Simulation summary

crystal; symmetry; theory; result
Cs4CaNi3F12; R-3m; r2SCAN+U; "rms vibrational amplitude of fluorine in the c direction at 298 K 0.115 Å; square root of the mean-square displacement (MSD) of F along an axis normal to c at 298 K 0.118 Å"
BaGdAgS3; Cmcm; r2SCAN+rVV10; "r.m.s. amplitude of vibration of silver parallel to the a axis at 298 K 0.113 Å; rms displacement of Ag along the b axis at 298 K 0.116 Å; rms vibrational amplitude of silver in the c direction at 298 K 0.103 Å; r.m.s. amplitude of vibration of barium parallel to the a axis at 298 K 0.089 Å; rms displacement of Ba along the b axis at 298 K 0.095 Å; rms vibrational amplitude of barium in the c direction at 298 K 0.140 Å"
BaSr2CrO5; I4/mcm; r2SCAN+U; "rms vibrational amplitude of barium in the c direction at 298 K 0.099 Å; square root of the mean-square displacement (MSD) of Ba along an axis normal to c at 298 K 0.085 Å; rms vibrational amplitude of strontium in the c direction at 298 K 0.080 Å; square root of the mean-square displacement (MSD) of Sr along an axis normal to c at 298 K 0.083 Å; rms vibrational amplitude of chromium in the c direction at 298 K 0.063 Å; square root of the mean-square displacement (MSD) of Cr along an axis normal to c at 298 K 0.073 Å"
Ca2ZrSi4O12; P21/m; r2SCAN; "r.m.s. amplitude of vibration of silicon parallel to the a axis at 298 K 0.074 Å; rms displacement of Si along the b axis at 298 K 0.069 Å; rms vibrational amplitude of silicon in the c direction at 298 K 0.065 Å; r.m.s. amplitude of vibration of oxygen parallel to the a axis at 298 K 0.103 Å; rms displacement of O along the b axis at 298 K 0.103 Å; rms vibrational amplitude of oxygen in the c direction at 298 K 0.104 Å"
ZnBeSe2; P3m1; r2SCAN; "rms vibrational amplitude of zinc in the c direction at 298 K 0.097 Å; square root of the mean-square displacement (MSD) of Zn along an axis normal to c at 298 K 0.105 Å; rms vibrational amplitude of beryllium in the c direction at 298 K 0.098 Å; square root of the mean-square displacement (MSD) of Be along an axis normal to c at 298 K 0.103 Å; rms vibrational amplitude of selenium in the c direction at 298 K 0.081 Å; square root of the mean-square displacement (MSD) of Se along an axis normal to c at 298 K 0.088 Å"
BaSr(CO3)2; C2/c; r2SCAN; "r.m.s. amplitude of vibration of barium parallel to the a axis at 298 K 0.101 Å; rms displacement of Ba along the b axis at 298 K 0.094 Å; rms vibrational amplitude of barium in the c direction at 298 K 0.102 Å; r.m.s. amplitude of vibration of strontium parallel to the a axis at 298 K 0.096 Å; rms displacement of Sr along the b axis at 298 K 0.091 Å; rms vibrational amplitude of strontium in the c direction at 298 K 0.090 Å"
TmAgTe2; P-3m1; r2SCAN+rVV10; "rms vibrational amplitude of silver in the c direction at 298 K 0.154 Å; square root of the mean-square displacement (MSD) of Ag along an axis normal to c at 298 K 0.169 Å; rms vibrational amplitude of thulium in the c direction at 298 K 0.096 Å; square root of the mean-square displacement (MSD) of Tm along an axis normal to c at 298 K 0.098 Å; rms vibrational amplitude of tellurium in the c direction at 298 K 0.095 Å; square root of the mean-square displacement (MSD) of Te along an axis normal to c at 298 K 0.097 Å"
BiNi2InO6; R3; r2SCAN+U; "rms vibrational amplitude of oxygen in the c direction at 298 K 0.078 Å; square root of the mean-square displacement (MSD) of O along an axis normal to c at 298 K 0.072 Å"
HfVP; Pnma; r2SCAN; "r.m.s. amplitude of vibration of phosphorus parallel to the a axis at 298 K 0.059 Å; rms displacement of P along the b axis at 298 K 0.056 Å; rms vibrational amplitude of phosphorus in the c direction at 298 K 0.062 Å"
Cu4P3Se4; P-1; r2SCAN; "r.m.s. amplitude of vibration of copper parallel to the a axis at 298 K 0.163 Å; rms displacement of Cu along the b axis at 298 K 0.140 Å; rms vibrational amplitude of copper in the c direction at 298 K 0.154 Å; r.m.s. amplitude of vibration of phosphorus parallel to the a axis at 298 K 0.090 Å; rms displacement of P along the b axis at 298 K 0.095 Å; rms vibrational amplitude of phosphorus in the c direction at 298 K 0.097 Å"
Mg4GeSi; P4/mmm; r2SCAN; "rms vibrational amplitude of magnesium in the c direction at 298 K 0.098 Å; square root of the mean-square displacement (MSD) of Mg along an axis normal to c at 298 K 0.098 Å; rms vibrational amplitude of germanium in the c direction at 298 K 0.082 Å; square root of the mean-square displacement (MSD) of Ge along an axis normal to c at 298 K 0.082 Å; rms vibrational amplitude of silicon in the c direction at 298 K 0.083 Å; square root of the mean-square displacement (MSD) of Si along an axis normal to c at 298 K 0.083 Å"
TmAsS; Pnma; r2SCAN; "r.m.s. amplitude of vibration of thulium parallel to the a axis at 298 K 0.077 Å; rms displacement of Tm along the b axis at 298 K 0.071 Å; rms vibrational amplitude of thulium in the c direction at 298 K 0.072 Å; r.m.s. amplitude of vibration of arsenic parallel to the a axis at 298 K 0.080 Å; rms displacement of As along the b axis at 298 K 0.075 Å; rms vibrational amplitude of arsenic in the c direction at 298 K 0.074 Å"
Ho(TeO3)Cl; Pnma; r2SCAN; "r.m.s. amplitude of vibration of holmium parallel to the a axis at 298 K 0.103 Å; rms displacement of Ho along the b axis at 298 K 0.080 Å; rms vibrational amplitude of holmium in the c direction at 298 K 0.082 Å; r.m.s. amplitude of vibration of tellurium parallel to the a axis at 298 K 0.094 Å; rms displacement of Te along the b axis at 298 K 0.107 Å; rms vibrational amplitude of tellurium in the c direction at 298 K 0.097 Å"
YCoSi2; Cmcm; r2SCAN; "r.m.s. amplitude of vibration of silicon parallel to the a axis at 298 K 0.090 Å; rms displacement of Si along the b axis at 298 K 0.073 Å; rms vibrational amplitude of silicon in the c direction at 298 K 0.079 Å"
InSnTe; R-3m; r2SCAN+rVV10; "square root of the mean-square displacement (MSD) of In along an axis normal to c at 298 K 0.145 Å; square root of the mean-square displacement (MSD) of Te along an axis normal to c at 298 K 0.136 Å"
MnSeO4; Pnma; r2SCAN+U; "r.m.s. amplitude of vibration of manganese parallel to the a axis at 298 K 0.107 Å; rms displacement of Mn along the b axis at 298 K 0.097 Å; rms vibrational amplitude of manganese in the c direction at 298 K 0.116 Å; r.m.s. amplitude of vibration of selenium parallel to the a axis at 298 K 0.076 Å; rms displacement of Se along the b axis at 298 K 0.090 Å; rms vibrational amplitude of selenium in the c direction at 298 K 0.083 Å"